Simulation summary

r2SCAN gives BeSO4 (space group I-4) a net moment of 0.00 μB/formula unit. PBE gives EuHCl (space group R-3m) a total spin moment of 7.00 μB/formula unit. r2SCAN predicts that Gd2RuO5 (space group P42/m) (remark: the magnetic order is undecided) has a net moment per formula unit of 0.00 μB. PBEsol gives CuCoNi (space group I4mm) (remark: another spin order may be lower) a total magnetic moment per formula unit of 2.17 μB. r2SCAN predicts that Na2SO4-V has a magnetic moment of 0.00 μB/formula unit. r2SCAN gives La2GaN3 (space group C2/c) a total magnetic moment per formula unit of 0.00 μ_B. r2SCAN predicts that CaGa (space group Pnma) has a total spin moment per formula unit of 0.00 μB. r2SCAN gives Mn4NiBiTe (space group Ima2) a net moment of 17.00 μB/formula unit. LDA gives V2FeCo (space group P4/mmm) a total spin moment of 2.34 μB/formula unit. TM predicts that Fe3Al (space group Fm-3m) has a net magnetic moment of 6.02 μB per formula unit. HSEsol gives Mg5Cd24GeSe30 (space group C2) a total magnetic moment of 0.00 μB/formula unit. r2SCAN+rVV10 predicts that CrPCl (space group P3m1) (remark: another spin order may be lower) has a net magnetic moment of 2.00 μB/formula unit. r2SCANh gives Na2Zn7Sn2As8 (space group P-4m2) a net magnetic moment of 0.00 μB per formula unit. optB88-vdW predicts that FeBiSbTe4 (space group R3m) (remark: another spin order may be lower) has a total spin moment of 3.91 μB/formula unit. r2SCAN gives CaMg4Au2 (space group P42/mnm) a total spin moment of 0.00 μB per formula unit. r2SCAN predicts that Nb7IrGa24 (space group P4/mmm) has a magnetic moment of 0.00 μB per formula unit. r2SCAN gives MgFeNi2Sb2 (space group I-42d) a total magnetic moment of 4.00 μB/formula unit. PBEsol gives YZrTiN3 (space group P3m1) a magnetic moment of 0.00 μB/formula unit. r2SCAN predicts that Zr5Mn4Cu (space group P4/mmm) has a total magnetic moment of 0.00 μB/formula unit. r2SCAN gives Ba7PbMn6O20 (space group Cm) a magnetic moment of 0.00 μB per formula unit. r2SCAN+U gives Pb2VO(SeO3)3 (space group P21/c) a net magnetic moment of 1.00 μB per formula unit. r2SCAN predicts that Ni4Al3Si2 (space group R-3m) has a total magnetic moment per formula unit of 0.00 μ_B. r2SCAN+U predicts that FeB2P3O12 (space group C2) has a total magnetic moment per formula unit of 0.00 μ_B. r2SCAN+U gives Sr3FeO5 (space group Immm) (remark: the magnetic order is undecided) a magnetic moment of 4.00 μB per formula unit. r2SCAN+rVV10 gives La5PdTe2 (space group Pbam) a total magnetic moment of 0.00 μB/formula unit. r2SCAN+U predicts that Sr3Pb2Mn5O15 (space group R-3) has a magnetic moment of 0.00 μB per formula unit. r2SCAN+rVV10 predicts that ReAlGe (space group I4mm) has a total magnetic moment of 0.00 μB/formula unit. r2SCAN gives Sc5Ag4Si6 (space group Immm) a magnetic moment of 0.18 μB/formula unit. PBE predicts that cubic perovskite LaFeO3 (remark: another spin order may be lower) has a magnetic moment of 3.07 μB per formula unit. r2SCAN+rVV10 gives GeSb2S7 (space group P-1) a total magnetic moment of 0.00 μB per formula unit. r2SCAN+rVV10 gives CuNbTe2 (space group P21/m) a total magnetic moment of 0.00 μB per formula unit. r2SCAN+rVV10 gives B1 LiCl a magnetic moment per formula unit of 0.00 μB.